* IrPt2Ga8 in C2/m, No. 12: r2SCAN meta-GGA maximum ρλ over the transport axes 22.2 ×10⁻¹⁶ Ω m²
* Zr4InC2P in P-6m2: r2SCAN meta-GGA maximum ρλ over the transport axes 102 ×10⁻¹⁶ Ω m²